Simulation summary

Task: estimate the r²SCAN, harmonic result for B$_4$CrMg (Pbam).
Answer: maximum phonon frequency (r2SCAN) 1014 1/cm, r2SCAN frequency of the softest cell-doubling mode (imaginary shown as negative) 86 1/cm, upper-to-lower edge frequency ratio of the lowest phonon band gap (r2SCAN, 1 if no gap) 1.03 and harmonic vibrational heat capacity per unit volume at 298 K calculated with r2SCAN 2.833 MJ/(m³·K)

Q: What does r²SCAN, harmonic give for Co$_4$Mn$_3$Si (I4/mmm)?
A: The maximum phonon frequency (r2SCAN) is 357 1/cm, the r2SCAN frequency of the softest cell-doubling mode (imaginary shown as negative) is 125 1/cm, the upper-to-lower edge frequency ratio of the lowest phonon band gap (r2SCAN, 1 if no gap) is 1 and the harmonic vibrational heat capacity per unit volume at 298 K calculated with r2SCAN is 3.277 MJ/(m³·K).

Task: estimate the r²SCAN, harmonic result for Co$_2$Ga$_3$Mn (P4/mmm).
Answer: maximum phonon frequency (r2SCAN) 284 1/cm, r2SCAN frequency of the softest cell-doubling mode (imaginary shown as negative) 54 1/cm, upper-to-lower edge frequency ratio of the lowest phonon band gap (r2SCAN, 1 if no gap) 1 and harmonic vibrational heat capacity per unit volume at 298 K calculated with r2SCAN 3.116 MJ/(m³·K)

Task: estimate the r²SCAN, harmonic result for Si$_{11}$Y$_8$ (Imm2).
Answer: maximum phonon frequency (r2SCAN) 438 1/cm, r2SCAN frequency of the softest cell-doubling mode (imaginary shown as negative) 47 1/cm, upper-to-lower edge frequency ratio of the lowest phonon band gap (r2SCAN, 1 if no gap) 1.07 and harmonic vibrational heat capacity per unit volume at 298 K calculated with r2SCAN 1.817 MJ/(m³·K)

Task: estimate the r²SCAN, harmonic result for Y3HfN4 (Cmmm).
Answer: maximum phonon frequency (r2SCAN) 600 1/cm, r2SCAN frequency of the softest cell-doubling mode (imaginary shown as negative) 83 1/cm and r2SCAN upper-to-lower edge frequency ratio of the lowest phonon band gap (1 if no gap) 1.075